DFT results

compound  space group  expt.  method  result
In<sub>3</sub>Pt<sub>2</sub>RhMg<sub>3</sub>  #189  -  DFT (r2SCAN)  rigidity modulus 22.2 GPa; Young's modulus 61.0 GPa; Poisson's ratio ν 0.37; crystallographic density D<sub>x</sub> 9.03 g/cm^3; hydrostatic bulk modulus 56.1 GPa; universal elastic anisotropy index 7.4
In<sub>2</sub>Cu<sub>2</sub>O<sub>5</sub>  #33  -  r2SCAN+U+rVV10  rigidity modulus 59 GPa; Young's modulus 156 GPa
InZr<sub>3</sub>  #223  -  DFT (r2SCAN)  rigidity modulus 53.8 GPa; Young's modulus 137 GPa; Poisson's ratio ν 0.27; crystallographic density D<sub>x</sub> 7.18 g/cm^3; hydrostatic bulk modulus 101 GPa; universal elastic anisotropy index 0.20
Ag<sub>2</sub>AsSe<sub>5</sub>  #1  -  r2SCAN+rVV10  rigidity modulus 7.0 GPa; Young's modulus 19.1 GPa; Poisson's ratio ν 0.36; crystallographic density D<sub>x</sub> 5.20 g/cm^3; hydrostatic bulk modulus 19.5 GPa; universal elastic anisotropy index 2.4
Ga<sub>2</sub>Au<sub>2</sub>AgY  #164  -  DFT (r2SCAN)  rigidity modulus 31.7 GPa; Young's modulus 85.8 GPa; Poisson's ratio ν 0.35; crystallographic density D<sub>x</sub> 10.6 g/cm^3; hydrostatic bulk modulus 90.7 GPa; universal elastic anisotropy index 0.88
MoCo3Ga2  P4/mmm  -  DFT (r2SCAN)  rigidity modulus 97.6 GPa; Young's modulus 246 GPa; Poisson's ratio ν 0.26; crystallographic density D<sub>x</sub> 9.32 g/cm^3; hydrostatic bulk modulus 172 GPa; universal elastic anisotropy index 1.1
ScMgRh2  P4/mmm  -  DFT (r2SCAN)  rigidity modulus 66.4 GPa; Young's modulus 172 GPa; Poisson's ratio ν 0.29; crystallographic density D<sub>x</sub> 7.32 g/cm^3; hydrostatic bulk modulus 138 GPa; universal elastic anisotropy index 0.01
Pd<sub>3</sub>Y<sub>4</sub>Ge  #25  -  DFT (r2SCAN)  rigidity modulus 26.9 GPa; Young's modulus 73.3 GPa; Poisson's ratio ν 0.36; crystallographic density D<sub>x</sub> 6.85 g/cm^3; hydrostatic bulk modulus 87.4 GPa; universal elastic anisotropy index 0.60
Bi<sub>2</sub>CaSe<sub>4</sub>  #6  -  DFT (r2SCAN)  rigidity modulus 16 GPa; Young's modulus 40 GPa
Ag<sub>2</sub>Mg<sub>13</sub>  #2  -  DFT (r2SCAN)  rigidity modulus 17.3 GPa; Young's modulus 45.9 GPa; Poisson's ratio ν 0.32; crystallographic density D<sub>x</sub> 2.77 g/cm^3; hydrostatic bulk modulus 42.9 GPa; universal elastic anisotropy index 7.9
RhLa<sub>4</sub>  #141  -  DFT (r2SCAN)  rigidity modulus 16.0 GPa; Young's modulus 41.5 GPa; Poisson's ratio ν 0.30; crystallographic density D<sub>x</sub> 6.26 g/cm^3; hydrostatic bulk modulus 33.7 GPa; universal elastic anisotropy index 0.03
La2CdO4  Fd-3m  -  DFT (r2SCAN)  rigidity modulus 37 GPa; Young's modulus 100 GPa
α-Zn<sub>3</sub>P<sub>2</sub>O<sub>8</sub>  -  density = 3.83 g/cm³ (monoclinic)  DFT (r2SCAN)  rigidity modulus 22.6 GPa; Young's modulus 56.6 GPa; Poisson's ratio ν 0.25; crystallographic density D<sub>x</sub> 3.83 g/cm^3; hydrostatic bulk modulus 30.1 GPa; universal elastic anisotropy index 2.1
CuLa<sub>4</sub>Te<sub>3</sub>  #65  -  r2SCAN+rVV10  rigidity modulus 25.5 GPa; Young's modulus 66.7 GPa; Poisson's ratio ν 0.31; crystallographic density D<sub>x</sub> 6.41 g/cm^3; hydrostatic bulk modulus 57.2 GPa; universal elastic anisotropy index 2.0
Zn<sub>3</sub>MgSr<sub>3</sub>  #63  -  DFT (r2SCAN)  rigidity modulus 10.9 GPa; Young's modulus 29.0 GPa; Poisson's ratio ν 0.33; crystallographic density D<sub>x</sub> 3.88 g/cm^3; hydrostatic bulk modulus 27.7 GPa; universal elastic anisotropy index 1.6
MoSi2-type ReSi<sub>2</sub>  -  -  DFT-PBEsol  rigidity modulus 131 GPa; Young's modulus 333 GPa
MgBa<sub>2</sub>Te<sub>3</sub>  #62  -  DFT (r2SCAN)  rigidity modulus 17 GPa; Young's modulus 44 GPa
In<sub>11</sub>Sr<sub>3</sub>  #71  -  DFT (r2SCAN)  rigidity modulus 12.5 GPa; Young's modulus 34.0 GPa; Poisson's ratio ν 0.36; crystallographic density D<sub>x</sub> 6.36 g/cm^3; hydrostatic bulk modulus 39.9 GPa; universal elastic anisotropy index 0.29
Sc<sub>8</sub>P<sub>3</sub>Te<sub>4</sub>Se  #166  -  DFT (r2SCAN)  rigidity modulus 54.3 GPa; Young's modulus 133 GPa; Poisson's ratio ν 0.23; crystallographic density D<sub>x</sub> 4.88 g/cm^3; hydrostatic bulk modulus 81.0 GPa; universal elastic anisotropy index 0.38
AlSe  #160  -  r2SCAN+D4  rigidity modulus 18 GPa; Young's modulus 44 GPa
Cu<sub>8</sub>Mg<sub>3</sub>Ca  #160  -  DFT (r2SCAN)  rigidity modulus 39.0 GPa; Young's modulus 103 GPa; Poisson's ratio ν 0.32; crystallographic density D<sub>x</sub> 5.83 g/cm^3; hydrostatic bulk modulus 93.8 GPa; universal elastic anisotropy index 0.21
Sn<sub>3</sub>AlNi<sub>4</sub>TaHf<sub>3</sub>  #111  -  DFT (r2SCAN)  rigidity modulus 89 GPa; Young's modulus 222 GPa
Fe<sub>2</sub>LaBa<sub>3</sub>O<sub>9</sub>  #164  -  r2SCAN+U  rigidity modulus 61.9 GPa; Young's modulus 158 GPa; Poisson's ratio ν 0.27; crystallographic density D<sub>x</sub> 6.30 g/cm^3; hydrostatic bulk modulus 115 GPa; universal elastic anisotropy index 0.14
Re<sub>3</sub>B  #167  -  DFT (r2SCAN)  rigidity modulus 164 GPa; Young's modulus 427 GPa
LaZnGe  P63/mmc  -  DFT (r2SCAN)  rigidity modulus 58.4 GPa; Young's modulus 140 GPa; Poisson's ratio ν 0.20; crystallographic density D<sub>x</sub> 6.62 g/cm^3; hydrostatic bulk modulus 76.4 GPa; universal elastic anisotropy index 0.10
Os<sub>2</sub>RbO<sub>6</sub>  #227  -  DFT-PBEsol  rigidity modulus 87 GPa; Young's modulus 216 GPa
Au<sub>5</sub>Y<sub>4</sub>Ca  #123  -  DFT (r2SCAN)  rigidity modulus 31.1 GPa; Young's modulus 82.8 GPa; Poisson's ratio ν 0.33; crystallographic density D<sub>x</sub> 9.88 g/cm^3; hydrostatic bulk modulus 82.4 GPa; universal elastic anisotropy index 0.00
PdCuBaF<sub>6</sub>  #5  -  DFT (r2SCAN)  rigidity modulus 12.9 GPa; Young's modulus 36.0 GPa; Poisson's ratio ν 0.40; crystallographic density D<sub>x</sub> 4.72 g/cm^3; hydrostatic bulk modulus 57.4 GPa; universal elastic anisotropy index 5.4
Au<sub>2</sub>Zn<sub>2</sub>CuAgSi<sub>2</sub>Te<sub>8</sub>  #81  -  DFT (r2SCAN)  rigidity modulus 22 GPa; Young's modulus 57 GPa
TaSnS<sub>2</sub>  #194  density = 7.31 g/cm³ (density from cell, neutron powder diffraction)  DFT (r2SCAN)  rigidity modulus 33.5 GPa; Young's modulus 88.2 GPa; Poisson's ratio ν 0.31; crystallographic density D<sub>x</sub> 7.18 g/cm^3; hydrostatic bulk modulus 79.4 GPa; universal elastic anisotropy index 5.1
Cu<sub>2</sub>CaO<sub>4</sub>  #72  -  DFT (r2SCAN)  rigidity modulus 28 GPa; Young's modulus 74 GPa
double perovskite ReBa<sub>2</sub>LiO<sub>6</sub>  -  -  r2SCAN+rVV10  rigidity modulus 52 GPa; Young's modulus 133 GPa